Simulation summary

Hf<sub>2</sub>NSe in P6<sub>3</sub>/mmc, no. 194 by DFT-r2SCAN -> unit cell volume 123.3 Å³, number of atoms in the cell 8
WCo in Pm-3m, no. 221 by EAM (force field) (remark: not the ground state) -> unit cell volume 27.52 Å³, number of atoms in the cell 2